Computed values

Calculations on monoclinic RbFeCrTe3 (space group P21/m, #11) with r²SCAN+rVV10 yield a PDOS(E_F) of iron 3d orbitals per eV per atom of Fe of 0.38, a PDOS(E_F) of chromium 3d orbitals per eV per atom of Cr of 0.080, a PDOS(E_F) of tellurium 5s orbitals per eV per atom of Te of 0.003 and a PDOS(E_F) of tellurium 5p orbitals per eV per atom of Te of 0.19.